First-principles data

Task: estimate the DFT (r2SCAN) result for monoclinic LaZnB5O10 (P2_1/c).
Answer: C46 -4.6 GPa

Task: estimate the DFT (r2SCAN) result for orthorhombic Na3Fe2S4 (Pnma).
Answer: C44 16.1 GPa, C55 13.3 GPa and C66 15.9 GPa